Computed values

Bi6TeO12 (space group R-3), Fe on Te's site
functional: r2SCAN+rVV10 with HSE06 band edges
remark: further charges may be stable
ZPL position for electron capture by a center of charge -2: 2.01 eV
E_rel (e⁻ capture at q = -2): 0.94 eV
avg. phonon energy (e⁻ capture at q = -2): 58 meV
lower limit of the Huang-Rhys parameter for electron capture at q = -2: 16.1

zircon-type ScVO₄ (space group I4₁/amd), native Sc interstitial (Scᵢ)
functional: r2SCAN with HSE06 band edges
remark: further charges may be stable
zero-phonon line for hole capture in charge state +2: 2.76 eV
lattice relaxation energy for hole capture by the +2 charge state: 0.58 eV
avg. phonon energy (h⁺ capture at q = +2): 82 meV
lower-bound Huang-Rhys factor for capture of a hole by the defect with charge +2: 7.0
emission peak energy for radiative hole capture in charge state +2: 2.19 eV

BaMgTe₂O₇ (space group Ama2), Te-site vacancy (V_Te), Wyckoff site 4b, x = 0.25, y = 0.43, z = 0.26
functional: r2SCAN with HSE06 band edges
remark: further charges may be stable
ZPL position for electron capture by a center of charge +1: 2.15 eV
E_rel (e⁻ capture at q = +1): 0.93 eV
avg. phonon energy (e⁻ capture at q = +1): 75 meV
classical nonradiative multiphonon (NMP) barrier for electron capture in charge state +1: 0.40 eV
peak photon energy emitted if electron capture by the +1 charge state is radiative: 1.22 eV
emission linewidth at room temperature for electron capture by the +1 charge state: 0.66 eV

triclinic CaGe₂O₅, Ca-site vacancy (V_Ca)
functional: r2SCAN with HSE06 band edges
ZPL position for electron capture by a center of charge -1: 2.98 eV
avg. phonon energy (e⁻ capture at q = -1): 62 meV
peak photon energy emitted if electron capture by the -1 charge state is radiative: 1.88 eV

Sr2GaTaO6 (space group I4/m), Li on Sr's site
functional: r2SCAN with HSE06 band edges
ZPL position for electron capture by a center of charge 0: 4.93 eV
E_rel (e⁻ capture at q = 0): 1.12 eV
avg. phonon energy (e⁻ capture at q = 0): 55 meV
lower limit of the Huang-Rhys parameter for electron capture at q = 0: 20.4
classical nonradiative multiphonon (NMP) barrier for electron capture in charge state 0: 3.25 eV
peak photon energy emitted if electron capture by the 0 charge state is radiative: 3.81 eV

NdCuS₂ (space group P2₁/c), Mn-for-Cu substitution (Mn_Cu)
functional: r2SCAN with HSE06 band edges
zero-phonon line for hole capture in charge state 0: 1.78 eV
lattice relaxation energy for hole capture by the 0 charge state: 0.34 eV
avg. phonon energy (h⁺ capture at q = 0): 15 meV
emission peak energy for radiative hole capture in charge state 0: 1.44 eV

monoclinic Ba₂TiO₄, Nb-for-Ti substitution (Nb_Ti)
functional: DD-RSH-CAM
zero-phonon line for hole capture in charge state 0: 5.64 eV
lattice relaxation energy for hole capture by the 0 charge state: 1.73 eV
avg. phonon energy (h⁺ capture at q = 0): 60 meV
lower-bound Huang-Rhys factor for capture of a hole by the defect with charge 0: 28.9
classical barrier for nonradiative hole capture in charge state 0: 2.21 eV
emission peak energy for radiative hole capture in charge state 0: 3.91 eV

InAl₃As₄ (space group P4̄3m), As-on-Al antisite defect (As_Al)
functional: r2SCAN with HSE06 band edges
ZPL position for electron capture by a center of charge +1: 1.22 eV
E_rel (e⁻ capture at q = +1): 0.18 eV
avg. phonon energy (e⁻ capture at q = +1): 30 meV
lower limit of the Huang-Rhys parameter for electron capture at q = +1: 6.0
classical nonradiative multiphonon (NMP) barrier for electron capture in charge state +1: 1.55 eV
peak photon energy emitted if electron capture by the +1 charge state is radiative: 1.05 eV

MgCdSe₂ (space group P4̄m2), vanadium-for-Mg substitution
functional: r2SCAN+rVV10 with HSE06 band edges
zero-phonon line for hole capture in charge state 0: 1.73 eV
lattice relaxation energy for hole capture by the 0 charge state: 0.44 eV
avg. phonon energy (h⁺ capture at q = 0): 22 meV
lower-bound Huang-Rhys factor for capture of a hole by the defect with charge 0: 19.6
classical barrier for nonradiative hole capture in charge state 0: 0.95 eV
emission peak energy for radiative hole capture in charge state 0: 1.29 eV

alpha-V₂O₅, N-for-O substitution (N_O), Wyckoff position 4e at (0.25, 0.1, 0.49)
functional: r2SCAN+rVV10 with HSE06 band edges
zero-phonon line for hole capture in charge state -1: 1.93 eV
lattice relaxation energy for hole capture by the -1 charge state: 0.79 eV
avg. phonon energy (h⁺ capture at q = -1): 84 meV
lower-bound Huang-Rhys factor for capture of a hole by the defect with charge -1: 9.4
classical barrier for nonradiative hole capture in charge state -1: 0.41 eV
emission peak energy for radiative hole capture in charge state -1: 1.14 eV

C₁₆H₆O₈Pb₂ (space group C2/m), O-site vacancy (V_O), 8j, frac. coords. 0.12 0.13 0.33
functional: r2SCAN+rVV10 with HSE06 band edges
ZPL position for electron capture by a center of charge +1: 2.04 eV
E_rel (e⁻ capture at q = +1): 1.63 eV
avg. phonon energy (e⁻ capture at q = +1): 60 meV
classical nonradiative multiphonon (NMP) barrier for electron capture in charge state +1: 0.03 eV

ZrMo₂O₈ (space group C2/m), O-site vacancy (V_O), Wyckoff position 4i (0.16, 0, 0.28)
functional: DD-RSH-CAM
remark: further charges may be stable
zero-phonon line for hole capture in charge state +1: 4.24 eV
lattice relaxation energy for hole capture by the +1 charge state: 1.36 eV
avg. phonon energy (h⁺ capture at q = +1): 93 meV
lower-bound Huang-Rhys factor for capture of a hole by the defect with charge +1: 14.6
classical barrier for nonradiative hole capture in charge state +1: 1.53 eV
emission peak energy for radiative hole capture in charge state +1: 2.88 eV